Simulation summary

| compound | space group | functional | result |
|---|---|---|---|
| tetragonal NbRh<sub>5</sub>Ga<sub>4</sub> | P4/mmm, #123 | r2SCAN | mean Bader basin volume (Nb) 14.0 Å³; mean Bader basin volume (Rh) 16.5 Å³; mean Bader basin volume (Ga) 10.7 Å³ |
| triclinic BaSiO<sub>3</sub> | P-1, #2 | r2SCAN | mean Bader basin volume (Ba) 25.4 Å³; mean Bader basin volume (Si) 2.9 Å³; mean Bader basin volume (O) 17.6 Å³ |